Simulation summary

HISS predicts that LuSbO4 (I4_1/a, no. 88) (on the lattice of LaSbO4) has a calculated band gap of 4.8 eV.
an optimally tuned hybrid with spin-orbit coupling gives SnPtHf (F-43m, no. 216) a calculated band gap of 1.1 eV.
HSE06 gives CuIn2AsSe2 (I-4m2) a calculated band gap of 0.5 eV.
PBEsol gives Ga4Sb3P (P-43m) a calculated band gap of 0.0 eV.
r2SCAN+rVV10 predicts that Bi3P (R3m) has a calculated band gap of 0.0 eV.
r²SCAN predicts that Zn3MgCs2F12 (R-3m, no. 166) has a calculated band gap of 0.0 eV.
evGW0@r2SCAN predicts that Rb2AlH5 (P4/mmm) (on the lattice of Cs2AlH5) has a calculated band gap of 4.8 eV.
HSE06 predicts that Sr2Cu2ZrS5 (C2/m) has a calculated band gap of 0.9 eV.
PBEsol gives FeB (Cmcm, no. 63) (-1.2% biaxial strain in the (001) plane) a calculated band gap of 0.0 eV. Measurements on unstrained FeB (Pnma) find a band gap of 0 eV (a metal, no gap).
GW (G0W0 from r2SCAN) predicts that Ag4TeSe2 (C2/m, no. 12) has a calculated band gap of 0.3 eV.
HSE06 predicts that Si3P4 (I-42m) has a calculated band gap of 1.1 eV.
r²SCAN predicts that Al2BaGe2 (Fmmm, no. 69) (remark: doubtful: it relaxed to a cell whose proportions differ from the given one's by over 8%) has a calculated band gap of 0.0 eV.
r²SCAN predicts that a (100)-oriented PtNb4 surface (C2/m, no. 12) (6.6 Å film) has a calculated band gap of 0.0 eV.
HSE06 predicts that In3YLa2S6 (C2/m, no. 12) (+2.25% biaxial strain in the (010) plane) has a calculated band gap of 2.1 eV.
HSEsol gives Hg2AlBr5 (C2221) a calculated band gap of 3.6 eV.
HSE06 gives IrY5Se4 (I4/mmm, no. 139) a calculated band gap of 0.0 eV.